Compound	Symmetry	Case	Functional	Magnetic moment [Bohr magnetons per atom]
Fe4PtNi	Cmmm	+1.6% biaxial strain in the (001) plane, other dimensions held	MVS	2.11
CuAl<sub>3</sub>O<sub>6</sub>	No. 146	-	r²SCAN	0.20
FeRhAl<sub>2</sub>	No. 123	-	PBEsol+SOC	0.10
Mn<sub>2</sub>HfAl	No. 225	-	r²SCAN	1.35
Ti<sub>4</sub>AuZn<sub>3</sub>	No. 51	-	r²SCAN	0.53
GdCoPbSi<sub>2</sub>	No. 39	under 10 GPa pressure	r²SCAN	1.39
Hf<sub>3</sub>S<sub>4</sub>	No. 38	-	r²SCAN	0.00
Sn<sub>5</sub>Si	No. 10	-	r²SCAN	0.00
BaMnCO<sub>3</sub>F<sub>2</sub>	No. 176	alternating spin-up and spin-down (0001) planes	GGA-PBEsol	0.00
Ag<sub>2</sub>CoSnS<sub>4</sub>	No. 121	(100) plane strained biaxially by +1.6%	GGA-PBEsol	0.00
TiNbPt<sub>6</sub>	No. 123	-	r²SCAN	0.00
MnCo<sub>2</sub>Pt<sub>3</sub>	No. 65	-	r²SCAN	0.00
CsCoS<sub>2</sub>	No. 71	-3.6% uniaxial deformation along [001], cell otherwise fixed	HSE	1.00
YCrNi<sub>4</sub>	No. 216	-	r2SCAN+rVV10	0.97
GdPtAl	No. 62	-	r²SCAN	0.00
RhBe<sub>2</sub>B	No. 62	-	r²SCAN	0.00